First-principles data

r2SCAN meta-GGA predicts that a (001)-oriented surface of CuCd2(PO4)2 (P-1) (O termination above O and Cd, from the bulk band edges) has a surface IP of 6.6 eV.
r2SCAN meta-GGA predicts that a (10-1)-oriented surface of CsSi(P2O7)F (P21) (F termination above Si, O and CsO2, from the bulk band edges) has a surface IP of 7.5 eV.
r2SCAN meta-GGA gives the (111) surface of ZnIr2S4 (Fd-3m) (ending in half a plane of Ir over Zn, from the bulk band edges) a surface IP of 4.9 eV.
HSE06 hybrid DFT gives a (11-20)-oriented surface of Ni2GaSbO6 (R3) (O termination above O and O, from the bulk band edges) a surface IP of 8.5 eV.
HSE06 hybrid DFT gives a (100)-oriented surface of double perovskite Cs2NaInF6 (a half layer of Cs termination above F, from the bulk band edges) a surface IP of 8.2 eV.
r²SCAN+rVV10 predicts that a (10-14)-oriented surface of otavite (cadmium carbonate) has a surface IP of 6.5 eV.
r²SCAN+rVV10 gives a (10-11)-oriented surface of Rb4CaBr6 (R-3c) (Br termination above a half layer of Rb and Rb, from the bulk band edges) a surface IP of 6.1 eV.
HSE06 hybrid DFT predicts that the (100) surface of InGa2N2As (Imm2) (3.4 Å film) has a surface IP of 4.7 eV.
HSE06 hybrid DFT predicts that a (10-1)-oriented surface of SrLa2IrO6 (P21/c) (O termination above O and O, from the bulk band edges) has a surface IP of 4.3 eV.
r2SCAN meta-GGA gives a (110)-oriented surface of MgAl2SiN4 (Pmn21) a surface IP of 5.1 eV.
HSE06 hybrid DFT predicts that a (010)-oriented surface of ZrSnF6 (P2/c) (Sn termination above 2 F, from the bulk band edges) has a surface IP of 6.7 eV.
HSE06 hybrid DFT predicts that a (152)-oriented surface of ordered Cd0.2Zn0.8Te0.8Se0.2 (Imm2) (CdSe termination above Zn4Te4, from the bulk band edges) has a surface IP of 5.7 eV.
r2SCAN meta-GGA gives a (101)-oriented surface of LaYO3 (lanthanum yttrium oxide) (Ibca) (YO2 termination above La2O2, from the bulk band edges) a surface IP of 4.6 eV.
r²SCAN+rVV10 predicts that a (001)-oriented surface of K2NaAgAl4S8 (P212121) has a surface IP of 5.1 eV.
r2SCAN meta-GGA gives the (131) surface of YAl3O6 (C2/m) a surface IP of 6.2 eV.
r²SCAN+U predicts that a (110)-oriented surface of MgNiSnO4 (Imma) (a half layer of Mg termination above NiSnO4, from the bulk band edges) has a surface IP of 5.6 eV.